Simulation summary

RuTiPb2O6 (#225)
functional: SevenNet-0 (machine-learned potential)
conventional cell volume: 503.9 Å³
number of formula units Z: 4

Zr2CN4 (#14)
functional: r²SCAN
conventional cell volume: 164.2 Å³
number of atoms in the cell: 14

CoMnSi (#62)
functional: GGA-PBEsol
conventional cell volume (12 atoms): 137.1 Å³
volume per atom: 11.43 Å³

Cs4AuAgAs2 (C2/m)
functional: GGA-PBEsol
conventional cell volume (Z = 2): 557.9 Å³

Hg4S3Se (#139)
functional: LAK
conventional cell volume: 376.7 Å³
number of formula units Z: 2

Sr2BaBN3 (P4/mmm)
functional: rSCAN
conventional cell volume: 134.0 Å³
number of atoms in the cell: 7

CuSmLaO4 (#107)
functional: GGA-PBE
conventional cell volume: 194.4 Å³
number of atoms in the cell: 14
volume per atom: 13.88 Å³

Pb3La5C (#193)
functional: r²SCAN
conventional cell volume: 561.1 Å³
number of atoms in the cell: 18
volume per atom: 31.17 Å³

In2GaSb3 (Imm2)
functional: PBE+D3(BJ)
conventional cell volume (Z = 2): 399.3 Å³

W2Ta (#69)
functional: EAM (force field)
conventional cell volume (Z = 4): 197.4 Å³
volume per atom: 16.45 Å³

Co4MoZr (#216)
functional: optB88-vdW
conventional cell volume (24 atoms): 306.0 Å³

Al3ScN4 (#8)
functional: r²SCAN
conventional cell volume (16 atoms): 181.7 Å³
volume per atom: 11.35 Å³

CuNa2LiSe2 (#187)
functional: PW91
conventional cell volume: 124.6 Å³
number of atoms in the cell: 6

ZnIr2Ge (Fm-3m)
functional: r²SCAN
conventional cell volume: 221.4 Å³
number of formula units Z: 4

GaCd2CuS4 (#31)
functional: GGA-PBEsol
conventional cell volume (Z = 2): 341.8 Å³
volume per atom: 21.36 Å³

gallium tantalate (#12)
functional: GGA-PBEsol
conventional cell volume: 299.0 Å³
number of atoms in the cell: 24
volume per atom: 12.46 Å³

Al5Ga3N4As4 (Cm)
functional: r²SCAN
conventional cell volume: 532.2 Å³
number of atoms in the cell: 32

BaRa3 (#221)
functional: r²SCAN
conventional cell volume: 289.6 Å³
number of atoms in the cell: 4
volume per atom: 72.41 Å³

niobium
functional: GGA-PBEsol
conventional cell volume: 34.85 Å³
number of atoms in the cell: 2

SnAlInMgSb4 (#82)
functional: r²SCAN
conventional cell volume (16 atoms): 534.6 Å³
volume per atom: 33.41 Å³

Bi2GaBa (#15)
functional: r2SCAN+rVV10
conventional cell volume (Z = 4): 521.0 Å³

SnRhTa (#216)
functional: DFT-LDA
conventional cell volume: 224.6 Å³
number of atoms in the cell: 12
volume per atom: 18.72 Å³

ZnNa2 (#140)
functional: GGA-PBE
conventional cell volume: 329.0 Å³
number of atoms in the cell: 12

CuAgClBr (#156)
functional: PET-MAD-S 1.6+D3(BJ) (machine-learned potential)
conventional cell volume (4 atoms): 95.15 Å³
volume per atom: 23.79 Å³